Crystal & Symmetry & Functional & Result \\
\hline
ordered Cs$_{0.5}$Rb$_{0.25}$K$_{0.25}$Br & P2/m, monoclinic & hybrid DFT (HSE06) & calculated E$_g$ (direct) 5.52 eV; bandgap calculated with spin–orbit coupling (SOC) 5.35 eV; calculated direct band gap with SOC 5.35 eV \\
CrCaO$_2$Br & C2/m, monoclinic & r2SCAN+U & calculated E$_g$ (direct) 2.56 eV \\
Sr$_2$SF$_2$ & P$\bar{3}$m1, trigonal & hybrid DFT (HSE06) & calculated E$_g$ (direct) 4.64 eV \\
PtNiCl$_6$ & P$\bar{3}$1c, trigonal & hybrid DFT (HSE06) & calculated E$_g$ (direct) 3.30 eV; bandgap calculated with spin–orbit coupling (SOC) 3.28 eV \\